Simulation summary

r²SCAN run on Ga₂CaSiP₃N (Cm) (remark: doubtful: the cell and its end members may not have kept one structure) finished: energy of mixing from CaGa2SiN4 and CaGa2SiP4 in the I-42m structure = 31.84 meV/atom